Q: What does HSE06 with spin-orbit coupling give for In3Se2Cl5 [P3, #143]?
A: The HSE06 Rashba coefficient α_R at the CBM is 0.18 eV Å, the fraction of the CBM spin texture along a single axis (HSE06) is 50 %, the overall proportion of CBM spin polarization along one axis from HSE06 is 50 %, the valley splitting at the valence band maximum (HSE06) is 0.000 meV and the difference between the minimum direct gap and the fundamental gap (HSE06+SOC) is 0.07 eV.

Q: What does HSE06 with spin-orbit coupling give for bismuth triborate [C2, #5]?
A: The HSE06 Rashba coefficient α_R at the CBM is 0.61 eV Å, the fraction of the CBM spin texture along a single axis (HSE06) is 49 %, the overall proportion of CBM spin polarization along one axis from HSE06 is 49 %, the valley splitting at the valence band maximum (HSE06) is 0.000 meV and the difference between the minimum direct gap and the fundamental gap (HSE06+SOC) is 0.39 eV.